First-principles data

compound; space group; theory; result
Na2AuPO4; No. 121; r2SCAN meta-GGA; "lowest zone-centre optic mode frequency (negative when imaginary) -89.05 cm^-1; one-third of the trace of the high-frequency dielectric tensor 3.385; zero-frequency electronic refractive index (directional average) 1.840"
Ca2YAgSe4; P2/m; HSE06 hybrid DFT; "calculated largest E_g near the Fermi energy 1.681 eV; calculated ε(lowest unoccupied) − ε(highest occupied) 1.681 eV"
intermetallic TiNiIrZn; No. 119; r2SCAN meta-GGA; "DOS at E_F with SOC 0.35 per eV per atom; E_coh with spin-orbit coupling 4.88 eV per atom"
aluminum niobium oxide AlNbO4; No. 216; r2SCAN meta-GGA; lowest zone-centre optic mode frequency (negative when imaginary) 42.76 cm^-1